C16H20S2Si2 (P21/c); r²SCAN+rVV10; CBM effective mass 3.50 m0
MnMg2BaSe4 (Cmcm); hybrid DFT (HSE06); calculated electronic band gap 2.54 eV
Sn2Ba5 (C2/c); DFT (r2SCAN); elastic constant C46 2.5 GPa
HZO (HfZrO4) (P-4m2), applied [001]–[110] shear of +1.5%; HSE06+BSE; electron–hole binding energy of the lowest direct excitonic state 0.443 eV; lowest optically allowed excitonic transition energy 5.627 eV; refractive index at λ = 589 nm from the Bethe–Salpeter equation 2.307
Au3Cu2Mg2 (Cmmm); DFT (r2SCAN); magnitude of the Cu quadrupole coupling constant 9.60 MHz; highest Cu NQR frequency 4.89 MHz
Zr4In2N (I41/amd), (001) surface; DFT (r2SCAN); ΔE_ads of undissociated NH3 at the r²SCAN level -1.23 eV
Al2SnB2O6F2 (I41/amd), point defect Vac_{B}, in the growth environment that most promotes this defect; r²SCAN with HSE06 band edges; formation energy E_f of the defect with charge +2 for a Fermi level at the top of the valence band 6.59 eV; formation energy E_f of the defect with charge +1 for a Fermi level at the top of the valence band 6.12 eV; formation energy E_f of the defect with charge 0 for a Fermi level at the top of the valence band 7.55 eV; formation energy E_f of the defect with charge -1 for a Fermi level at the top of the valence band 8.07 eV; formation energy E_f of the defect with charge -3 for a Fermi level at the top of the valence band 14.07 eV
GaRh4Ge3 (R3); G0W0@r²SCAN; G0W0 quasiparticle lifetime of electrons 2 eV above the Fermi level 7.7 fs; G0W0 electron inelastic mean free path at 2 eV 2.51 nm; G0W0 electron inelastic mean free path at 5 eV 1.5 nm; G0W0 hole lifetime at 2 eV 4.2 fs; inelastic scattering length of holes at 2 eV in the G0W0 approximation 0.7 nm
CoFeYB2 (I-4m2), 57Fe Mössbauer parameters; DFT (r2SCAN); Fe Mössbauer isomer shift with respect to α-iron -0.20 mm/s; QS(Fe) 0.85 mm/s; EFG tensor eigenvalue V_zz for Fe 5.12 ×10²¹ V/m²; Fe quadrupolar asymmetry parameter η_Q 0.00
Au4Pd2Ca3 (C2/m); DFT (r2SCAN); volume-normalised absorption cross-section of a small spherical particle in water over 400–700 nm 26 μm²/μm³; volume-normalised absorption cross-section of a small spherical particle in water over 700–1350 nm 6.5 μm²/μm³
AgHf2Sc2 (I4/mmm); DFT (r2SCAN); μ_0M_s 0.14 T; spin polarisation P(E_F) -10 %
Pb4SSe2Te (R3m), P = 6 GPa; vdW-DF-cx; atomic volume 26.5 A^3/atom
Bi2PdZr6 (P-62m); PBEsol+DMFT; maximum PM-phase persistent d-shell moment 0.000 μB; max. instantaneous d moment 0.887 μB; mass enhancement factor 1.002
Cs2NiIrO6 (P-3m1); r²SCAN+U; atomic volume 17.6 A^3/atom
ZnRb2GeTe4 (I-42m); PET-OMAD-S (machine-learned potential); E_form -0.56 eV/atom
Ti2Li2K3F11 (C2/m); r²SCAN+U; highest magnetic moment on any atom 0.70 μB; μ_0M_s 0.00 T
Cmcm ZrSi2(001) on P63/mmc Mg(10-11), fit 3; r²SCAN+rVV10; interfacial work of separation 2.01 J/m²; d_min (film–substrate) 2.62 Å; work function difference (ZrSi2 minus Mg) 0.574 eV
FrLi3Te2 (C2/m); hybrid DFT (HSE06); calculated electronic band gap 3.15 eV
IrFe2O6 (Pnnm); r²SCAN+U; hull distance 79 meV atom⁻¹; density ρ 6.62 g/cc; ΔH_f (incl. SOC) -1.236 eV/atom
Mn5Te8 (P-3m1); r²SCAN+SOC; magnetocrystalline anisotropy coefficient 3.27 MJ/m³; E_MAE 1.4 meV per magnetic atom; μ₀H_K 13 T; magnetic hardness parameter κ 3.09; upper bound on (BH)_max 86 kJ/m³; spin magnetisation 0.66 T
TiN on c-BN(110); DFT (r2SCAN); interface energy 4.12 J/m²
CsPbBrCl2 (P4/mbm); r²SCAN+rVV10; electron mass m* in the basal (ab) plane 1.2 m0; m_e* along c 0.10 m0
La2ScZrP4 (P2/m); DFT (r2SCAN); ħω_p 3.83 eV; square root of the mean-square Fermi velocity 7.51 ×10⁵ m/s; ρ_0λ product 25.4 ×10⁻¹⁶ Ω m²; minimum plasma frequency 3.73 eV; largest intraband plasma frequency 3.92 eV; best-axis ρλ 24.7 ×10⁻¹⁶ Ω m²
RbGeCl3 (P21/m), electrons; r²SCAN+SOC; (S²σ/τ)_max at T = 300 K 12 ×10¹⁰ W/(m K² s); (S²σ/τ)_max at T = 600 K 40 ×10¹⁰ W/(m K² s); (S²σ/τ)_max at T = 900 K 60 ×10¹⁰ W/(m K² s)
Ru2NiTlO8 (C2/m); r²SCAN+U; minimum Ru–O interatomic distance 1.73 Å; minimum Ni–O interatomic distance 1.98 Å; minimum Tl–O interatomic distance 2.81 Å
IrNiB (Fdd2); DFT (r2SCAN); ρλ along the worst axis 22.9 ×10⁻¹⁶ Ω m²; current spin polarization 18 %
Al2CuAgSe4 (I-42m), point defect Gd_{Ag}, in the growth environment that most promotes this defect; r²SCAN with HSE06 band edges; formation energy E_f of the defect with charge +1 for a Fermi level at the top of the valence band 2.03 eV; formation energy E_f of the defect with charge 0 for a Fermi level at the top of the valence band 2.98 eV; formation energy E_f of the defect with charge -1 for a Fermi level at the top of the valence band 5.26 eV
h-Al2Ti, biaxially strained by -3% in the (100) plane, cell otherwise fixed; PET-MAD-S 1.6 (machine-learned potential); min. optical phonon freq. at Γ (imag. as negative) 229.2 1/cm
MgLaRbSe3 (Cmcm); r²SCAN+rVV10; atomic volume 31.8 A^3/atom
C13H18BrNO2 (P-1); r²SCAN+rVV10; electron effective mass along [100] 1.7 m0
ZnMgO2 (P4/nmm), 2/2 SL; rigid-ion Morse (force field); atomic volume 9.3 A^3/atom
manganese tetraboride (MnB4) (Immm), biaxially strained by +1.5% in the (001) plane, cell otherwise fixed; PBEsol+DMFT; maximum PM-phase persistent d-shell moment 0.467 μB; max. instantaneous d moment 1.807 μB; mass enhancement factor 1.981